Computed values

TiFeCo2Al2 in P3m1 by GGA-PBE → net magnetic moment μ 0.0 μB/atom